First-principles data

Formula, Symmetry, Theory, Isochoric specific heat at 298 K [J/(g K)]
NiHo2B4O10, No. 14, r2SCAN+U, 0.419